First-principles data

DFT (PBE) gives BiAsO3 [P21/m] a total magnetic moment of 0.00 μB/formula unit.